Calculated properties

Calculations on Zr2Nb3Ga4 in P21/c with r2SCAN yield a Ga–Ga nearest-neighbor distance of 2.51 Å, a Nb–Ga nearest-neighbor distance of 2.60 Å and a Zr–Ga nearest-neighbor distance of 2.77 Å.
With r²SCAN+U, we obtain for SrBi16Ni7O48 in #12 a shear modulus of 61 GPa and a Young's modulus E of 160 GPa.